Calculations on Mg₂Ge (space group P4/nmm) with r²SCAN yield an interband contribution to ε2 at 0.5 eV of 3.6, an interband contribution to ε2 at 0.75 eV of 2.2, an interband contribution to ε2 at 1 eV of 1.5, an interband contribution to ε2 at 1.25 eV of 2.7, an interband contribution to ε2 at 1.5 eV of 4.8 and an interband contribution to ε2 at 2 eV of 23.

Calculations on SrMgZn₁₁ (space group C2/m) with r²SCAN yield an interband contribution to ε2 at 3 eV of 10 and an interband contribution to ε2 at 5 eV of 2.9.

Calculations on Ba₂Pt₂Al (space group C2/c) with r²SCAN yield an interband contribution to ε2 at 3 eV of 7.0 and an interband contribution to ε2 at 5 eV of 5.9.

With r²SCAN, we obtain for Pd3AgTe (space group P21/m) an interband contribution to ε2 at 0.5 eV of 36, an interband contribution to ε2 at 0.75 eV of 34, an interband contribution to ε2 at 1 eV of 33, an interband contribution to ε2 at 1.25 eV of 31, an interband contribution to ε2 at 1.5 eV of 26 and an interband contribution to ε2 at 2 eV of 20.

With r²SCAN, we obtain for ScMgRh₂ (space group P4/mmm) an interband contribution to ε2 at 0.5 eV of 17, an interband contribution to ε2 at 0.75 eV of 54, an interband contribution to ε2 at 1 eV of 32, an interband contribution to ε2 at 1.25 eV of 24, an interband contribution to ε2 at 1.5 eV of 19 and an interband contribution to ε2 at 2 eV of 13.

Calculations on LaInSn₂ (space group P4/mmm) with r²SCAN yield an interband contribution to ε2 at 3 eV of 12 and an interband contribution to ε2 at 5 eV of 6.9.

With r²SCAN, we obtain for Ca₆As₃O₂ (space group I4/mmm) an interband contribution to ε2 at 0.5 eV of 19, an interband contribution to ε2 at 0.75 eV of 7.6, an interband contribution to ε2 at 1 eV of 4.2, an interband contribution to ε2 at 1.25 eV of 1.9, an interband contribution to ε2 at 1.5 eV of 0.55 and an interband contribution to ε2 at 2 eV of 0.12.

Calculations on LaRhAsO (space group P4/nmm) with r²SCAN yield an interband contribution to ε2 at 0.5 eV of 7.9, an interband contribution to ε2 at 0.75 eV of 8.0, an interband contribution to ε2 at 1 eV of 7.8, an interband contribution to ε2 at 1.25 eV of 3.2, an interband contribution to ε2 at 1.5 eV of 2.4 and an interband contribution to ε2 at 2 eV of 6.7.

With r²SCAN, we obtain for Pd₅ZnSi (space group P4/mmm) an interband contribution to ε2 at 3 eV of 11 and an interband contribution to ε2 at 5 eV of 4.8.

Calculations on Ru₂Ge (space group Pnma) with r²SCAN yield an interband contribution to ε2 at 0.5 eV of 76, an interband contribution to ε2 at 0.75 eV of 59, an interband contribution to ε2 at 1 eV of 46, an interband contribution to ε2 at 1.25 eV of 45, an interband contribution to ε2 at 1.5 eV of 39 and an interband contribution to ε2 at 2 eV of 33.

With r²SCAN, we obtain for La2Ru12Si7 (space group P-6) an interband contribution to ε2 at 0.5 eV of 95, an interband contribution to ε2 at 0.75 eV of 56, an interband contribution to ε2 at 1 eV of 41, an interband contribution to ε2 at 1.25 eV of 35, an interband contribution to ε2 at 1.5 eV of 25 and an interband contribution to ε2 at 2 eV of 25.

Calculations on CoInSn₃ (space group C2/m) with r²SCAN yield an interband contribution to ε2 at 3 eV of 22 and an interband contribution to ε2 at 5 eV of 5.4.

Calculations on La₃RhPd₂InSn₂ (space group Amm2) with r²SCAN yield an interband contribution to ε2 at 3 eV of 13 and an interband contribution to ε2 at 5 eV of 8.5.

With r²SCAN, we obtain for La4AuO7 (space group C2/m) an interband contribution to ε2 at 0.5 eV of 0.00, an interband contribution to ε2 at 0.75 eV of 0.00, an interband contribution to ε2 at 1 eV of 0.00, an interband contribution to ε2 at 1.25 eV of 0.00, an interband contribution to ε2 at 1.5 eV of 0.00 and an interband contribution to ε2 at 2 eV of 0.03.

With r²SCAN, we obtain for Sc₂Zr₂BiSb (space group I4mm) an interband contribution to ε2 at 3 eV of 14 and an interband contribution to ε2 at 5 eV of 11.

Calculations on VRhGe (space group P4/nmm) with r²SCAN yield an interband contribution to ε2 at 0.5 eV of 22, an interband contribution to ε2 at 0.75 eV of 19, an interband contribution to ε2 at 1 eV of 32, an interband contribution to ε2 at 1.25 eV of 42, an interband contribution to ε2 at 1.5 eV of 37 and an interband contribution to ε2 at 2 eV of 34.

Calculations on Bi₆AsO₁₂ (space group R3̄) with r²SCAN yield an interband contribution to ε2 at 0.5 eV of 5.4, an interband contribution to ε2 at 0.75 eV of 1.8, an interband contribution to ε2 at 1 eV of 1.0, an interband contribution to ε2 at 1.25 eV of 1.3, an interband contribution to ε2 at 1.5 eV of 1.2 and an interband contribution to ε2 at 2 eV of 0.44.

With r²SCAN, we obtain for Ca₂La₃Ni₂ (space group C2/m) an interband contribution to ε2 at 0.5 eV of 70, an interband contribution to ε2 at 0.75 eV of 55, an interband contribution to ε2 at 1 eV of 41, an interband contribution to ε2 at 1.25 eV of 30, an interband contribution to ε2 at 1.5 eV of 25 and an interband contribution to ε2 at 2 eV of 15.

With r²SCAN, we obtain for Ti2TaW (space group Imma) an interband contribution to ε2 at 0.5 eV of 75, an interband contribution to ε2 at 0.75 eV of 53, an interband contribution to ε2 at 1 eV of 32, an interband contribution to ε2 at 1.25 eV of 24, an interband contribution to ε2 at 1.5 eV of 22 and an interband contribution to ε2 at 2 eV of 17.

Calculations on Sr2ScRh4Sb3 (space group P-4m2) with r²SCAN yield an interband contribution to ε2 at 3 eV of 13 and an interband contribution to ε2 at 5 eV of 6.1.

With r²SCAN, we obtain for Mg₈IrBi₂ (space group C2/m) an interband contribution to ε2 at 3 eV of 17 and an interband contribution to ε2 at 5 eV of 4.9.

With r²SCAN, we obtain for La₂Ga₃Sn₃ (space group Pmmm) an interband contribution to ε2 at 3 eV of 11 and an interband contribution to ε2 at 5 eV of 7.1.

Calculations on Sn₂GeTe₃ (space group Immm) with r2SCAN+rVV10 yield an interband contribution to ε2 at 3 eV of 12 and an interband contribution to ε2 at 5 eV of 1.9.

With r²SCAN, we obtain for Ca₂Mg₃Ir₂Ga (space group Cm) an interband contribution to ε2 at 3 eV of 9.5 and an interband contribution to ε2 at 5 eV of 4.2.